DFT results

* rhombohedral Al6N5As (space group R3): PBEsol Debye temperature (elastic) 722.2 K
* orthorhombic Mg4CdSSe4 (space group Imm2): PBEsol Debye temperature (elastic) 235.6 K